Simulation summary

According to r²SCAN, SrY12Ni6 (Im-3) has an average Bader volume per Y atom of 25.2 Å³, an average Bader volume per Sr atom of 26.9 Å³ and an average Bader volume per Ni atom of 28.2 Å³.
According to r²SCAN, Ca5 Rh2 (C2/m) has an average Bader volume per Ca atom of 22.5 Å³ and an average Bader volume per Rh atom of 44.4 Å³.
According to r²SCAN, Cu2MnGeTe2S2 (C2) has an average Bader volume per Cu atom of 15.3 Å³, an average Bader volume per Mn atom of 15.6 Å³, an average Bader volume per Ge atom of 17.2 Å³, an average Bader volume per Te atom of 35.4 Å³ and an average Bader volume per S atom of 25.3 Å³.
At the r²SCAN+rVV10 level, Cl6 Ho1 K1 Tl2 (R3̄) shows an average Bader volume per K atom of 21.0 Å³, an average Bader volume per Tl atom of 35.1 Å³, an average Bader volume per Ho atom of 14.4 Å³ and an average Bader volume per Cl atom of 34.0 Å³.
According to r²SCAN+rVV10, Ag1 Ca1 Sb1 (P6₃mc) has an average Bader volume per Ca atom of 14.3 Å³, an average Bader volume per Ag atom of 24.0 Å³ and an average Bader volume per Sb atom of 35.3 Å³.
At the r²SCAN+rVV10 level, Au1 Ir1 Sr6 (C2/m) shows an average Bader volume per Sr atom of 36.9 Å³, an average Bader volume per Ir atom of 63.5 Å³ and an average Bader volume per Au atom of 58.8 Å³.
At the r²SCAN level, As1 Ca1 Ir2 Si1 (P4/nmm) shows an average Bader volume per Ca atom of 12.7 Å³, an average Bader volume per Ir atom of 23.3 Å³, an average Bader volume per Si atom of 11.3 Å³ and an average Bader volume per As atom of 16.3 Å³.
According to r²SCAN+rVV10, C22H26N4O4 (P-1) has an average Bader volume per C atom of 9.2 Å³, an average Bader volume per H atom of 5.9 Å³, an average Bader volume per O atom of 17.1 Å³ and an average Bader volume per N atom of 12.7 Å³.
At the r²SCAN level, Pt3 Rh2 V3 (Immm) shows an average Bader volume per V atom of 9.5 Å³, an average Bader volume per Rh atom of 14.9 Å³ and an average Bader volume per Pt atom of 18.3 Å³.
At the r²SCAN level, Ag7 Ba1 Zn5 (Imm2) shows an average Bader volume per Ba atom of 24.2 Å³, an average Bader volume per Ag atom of 19.5 Å³ and an average Bader volume per Zn atom of 15.2 Å³.
At the r²SCAN level, YFe6Si6 (P6/mmm) shows an average Bader volume per Y atom of 13.1 Å³, an average Bader volume per Fe atom of 11.3 Å³ and an average Bader volume per Si atom of 14.6 Å³.
At the r²SCAN level, ScHf (Pmmn) shows an average Bader volume per Sc atom of 14.9 Å³ and an average Bader volume per Hf atom of 31.6 Å³.
According to r²SCAN, Cl2 Gd1 La1 O2 (P4mm) has an average Bader volume per La atom of 18.5 Å³, an average Bader volume per Gd atom of 15.6 Å³, an average Bader volume per O atom of 12.5 Å³ and an average Bader volume per Cl atom of 26.1 Å³.
According to r²SCAN+rVV10, C4H12Cl3CuN2 (C2/c) has an average Bader volume per N atom of 10.2 Å³, an average Bader volume per H atom of 4.6 Å³, an average Bader volume per Cu atom of 16.6 Å³, an average Bader volume per C atom of 7.7 Å³ and an average Bader volume per Cl atom of 31.1 Å³.
At the r²SCAN+rVV10 level, monoclinic MnSb₂S₄ (C2/m) shows an average Bader volume per Mn atom of 11.4 Å³, an average Bader volume per Sb atom of 22.4 Å³ and an average Bader volume per S atom of 27.1 Å³.
At the r²SCAN level, Au4 Cu3 Mn1 (Pmma) shows an average Bader volume per Mn atom of 10.5 Å³, an average Bader volume per Cu atom of 11.3 Å³ and an average Bader volume per Au atom of 18.8 Å³.
According to r²SCAN, In1 Ni4 Sn3 Y2 (P4̄m2) has an average Bader volume per Y atom of 16.7 Å³, an average Bader volume per Ni atom of 16.9 Å³, an average Bader volume per In atom of 20.6 Å³ and an average Bader volume per Sn atom of 23.0 Å³.
At the r²SCAN+rVV10 level, C₇H₅N₃O₆ (P1̄) shows an average Bader volume per C atom of 9.4 Å³, an average Bader volume per H atom of 5.9 Å³, an average Bader volume per O atom of 15.6 Å³ and an average Bader volume per N atom of 6.5 Å³.
According to r²SCAN+rVV10, NbNiSe5 (Cmcm) has an average Bader volume per Ni atom of 10.4 Å³, an average Bader volume per Nb atom of 12.4 Å³ and an average Bader volume per Se atom of 25.3 Å³.
According to r²SCAN+U, SrZnNiF6 (P-31c) has an average Bader volume per Sr atom of 17.6 Å³, an average Bader volume per Zn atom of 8.5 Å³, an average Bader volume per Ni atom of 8.7 Å³ and an average Bader volume per F atom of 15.2 Å³.
At the r²SCAN+rVV10 level, Al1 Cl4 Hg1 I1 (C2/m) shows an average Bader volume per Hg atom of 23.7 Å³, an average Bader volume per Al atom of 4.6 Å³, an average Bader volume per I atom of 45.9 Å³ and an average Bader volume per Cl atom of 33.9 Å³.
According to r²SCAN+rVV10, Bi2 C1 La2 Sc2 (I4/mmm) has an average Bader volume per La atom of 25.6 Å³, an average Bader volume per Sc atom of 11.7 Å³, an average Bader volume per C atom of 18.2 Å³ and an average Bader volume per Bi atom of 42.8 Å³.
At the r²SCAN+rVV10 level, Bi2 Sn3 (Immm) shows an average Bader volume per Sn atom of 27.6 Å³ and an average Bader volume per Bi atom of 32.3 Å³.
At the r²SCAN level, Mo4 Nb3 (I4/mmm) shows an average Bader volume per Nb atom of 15.0 Å³ and an average Bader volume per Mo atom of 17.7 Å³.